Computed values

Nb₆PdPt (I4/mmm) | r2SCAN meta-GGA | nearest neighbours (Nb–Nb): 2.81 Å | nearest neighbours (Nb–Pd): 2.84 Å | nearest neighbours (Nb–Pt): 2.84 Å
NaNpPo₂ (R3̄m) | r2SCAN+rVV10 | magnetisation: 0.33 T
Li₂HfSe₂S (Immm) | r2SCAN meta-GGA | mean Bader charge (Li): 0.90 e | mean Bader charge (Hf): 2.18 e | mean Bader charge (Se): -1.28 e | mean Bader charge (S): -1.43 e
Mg₂TaN₃ (C2/m), nitrogen self-interstitial, in the growth that favours it most | r2SCAN with HSE06 band edges | formation energy with Fermi level at valence band top (charge +2): 2.83 eV | formation energy with Fermi level at valence band top (charge +1): 3.63 eV | formation energy with Fermi level at valence band top (charge 0): 5.15 eV | formation energy with Fermi level at valence band top (charge -1): 6.33 eV
ZrS (P4/nmm) | GFN1-xTB (tight binding) | density of states within about 0.4 eV of the Fermi level: 3.296 states/eV per atom
MgSc₂Se₄ spinel, at 300 K | r2SCAN meta-GGA | frequency below which heat is carried in 100 nm grains (50%): 57 cm-1 | frequency below which heat is carried in 100 nm grains (90%): 162 cm-1
RbPdRu₂O₈ (C2/m) | HSE06 hybrid DFT | sizes of the largest moments within atomic spheres (Ru): 0.67 μB | sizes of the largest moments within atomic spheres (Pd): 0.52 μB | sizes of the largest moments within atomic spheres (O): 0.23 μB
Ba₄FeTa₁₀O₃₀ (Imm2) | r2SCAN+U | other spins edge below the valence band top: 0.78 eV | other spins edge above the conduction band bottom: 0.00 eV
Ba2TiMnSe6 (P-3m1) | PBEsol+DMFT (remark: not the ground state) | largest lasting moment of a d shell in the paramagnet: 3.159 μB | largest instantaneous moment of a d shell: 3.394 μB
In₂Ga₂P₃Sb (P1), neutral indium-on-phosphorus antisite (next to 1 Ga and 3 In), 32-atom cell, from the pure elements | r2SCAN+D3(BJ) | formation energy: 2.56 eV
Al3Sc(111) on SnO2(110) (rutile structure) | r2SCAN+rVV10 with HSE06 band edges | electron barrier: -0.53 eV
W₂Se₃S (P6̄m2) | r2SCAN + spin-orbit coupling (remark: The undoped crystal's own electrons and holes change the coefficient by 10 μV/K or more up to 10¹⁸ per cm³ at 600 K and up to 10¹⁹ at 900 K, and the second set's often at heavier doping and lower temperature too. Those values, of which some even have their sign reversed, hang on the gap, and on giving electrons and holes the same relaxation time. r2SCAN usually makes a gap too narrow. HSE06 gives these bands a gap of 0.77 eV) | undoped Seebeck coefficient (300 K): -228 μV/K | undoped Seebeck coefficient (600 K): -108 μV/K | undoped Seebeck coefficient (900 K): -68 μV/K
Cs₂AcLaSeS₃ (Pm) | BLYP | volume: 37.3 Å³ per atom
CrO₂F₂ (P2₁/c) | SCAN+rVV10 (remark: doubtful: a label or description may not fit the structure that was computed) | calculated widest gap near the Fermi level: 2.932 eV | calculated gap between filled and empty levels: 2.932 eV
In₂SnO₅ (Cmcm), tin-on-indium antisite, in the growth that favours it most | r2SCAN with HSE06 band edges | formation energy with Fermi level in mid gap: -1.50 eV
Ni5Pt7 (Pmmm) | HSE06 hybrid DFT | calculated band gap: 0.00 eV
GeSi3 (R-3), -0.5% biaxial strain in the (0001) plane | r2SCAN meta-GGA | volume: 18.8 Å³ per atom
ScHfRh4Si2 (Amm2) | r2SCAN meta-GGA | states at the Fermi level per eV per atom of its element (Sc 3d): 0.36 | states at the Fermi level per eV per atom of its element (Hf 5d): 0.37 | states at the Fermi level per eV per atom of its element (Rh 4d): 0.38 | states at the Fermi level per eV per atom of its element (Si 3p): 0.20
MoSe2 (P-6m2), carriers: electrons | PBEsol, with HSE06's band energies | acoustic phonons' share of the electrons' resistance, to the nearest 5%: 15 % | electrons' density-of-states mass on HSE06's bands: 1.51 mₑ
Pd6Au3Te (P21/m) | r2SCAN meta-GGA | resistivity times mean free path along worst axis: 32.4 ×10⁻¹⁶ Ω m²
UCoSb (F4̄3m) | r2SCAN meta-GGA (remark: doubtful) | volume: 21.1 Å³ per atom
CsAg₂TaS₄ (Ama2) | r2SCAN+rVV10 | electron effective mass: 2.30 electron masses
CdIn₂SnAs₄ (I4̄2m) | r2SCAN+rVV10 | states at Fermi level with spin-orbit coupling: 0.001 per eV per atom
Zr₂IrGa (P2₁/m) | r2SCAN meta-GGA | shear modulus: 55.5 GPa | Young's modulus: 147 GPa | Poisson ratio: 0.33 | density: 9.65 g/cm³ | hydrostatic bulk modulus: 137 GPa | universal anisotropy index: 2.1
MnCuAs (Pnma) | r2SCAN meta-GGA | bulk modulus: 94 GPa
Sc₅Sb₄Se (I4/m) | r2SCAN meta-GGA | lattice constant a: 9.176 Å | lattice constant c: 5.828 Å | density: 5.351 g/cm³ | mean distance to the nearest neighbour: 2.868 Å | mean distance from Sb to its 6 nearest neighbours: 2.918 Å
SnGeSe₄ (P222₁), 4 + 4 superlattice | HSE06 hybrid DFT | calculated band gap: 2.38 eV
K₂Cu₂Cl₇ (P1̄) | r2SCAN+rVV10 shifted to the HSE06 gap | calculated onset above band gap: 0.01 eV | onset of direct absorption at 10 per μm: 0.86 eV | direct absorption at 589 nm: 21 per μm | efficiency of an ideal solar cell 0.5 μm thick by direct absorption: 26.2 %
K₃EuV₂O₈ (P2₁/m) | r2SCAN meta-GGA | electrons per atom (filled shells, K 3p): 6.0 | band centre from the valence band top (filled shells, K 3p): -11.58 eV | electrons per atom (filled shells, Eu 5d): 1.2 | band centre from the valence band top (filled shells, Eu 5d): -2.66 eV | electrons per atom (filled shells, Eu 4f): 6.2 | band centre from the valence band top (filled shells, Eu 4f): -0.84 eV
C4H6O7Sr (P21), (100) surface, ending in O over half a plane of H and H | r2SCAN+rVV10 | calculated gap at face: 4.91 eV
Zn₃AsI₂Cl (Pm) | r2SCAN+rVV10 | calculated band gap: 1.54 eV
As₂Se₃ (010) covered by Cu (110) | r2SCAN+rVV10 (remark: this method failed a lab check: work of separation) | work of separation: 1.34 J/m²